{"compound": "Na₂Li₄Br₃Cl₃", "space_group": "Cm, #8", "method": "r²SCAN", "dh [pC/N]": 16.4, "largest shear piezoelectric strain constant [pC/N]": 107.5, "max. thickness-shear k² [%]": 43.5}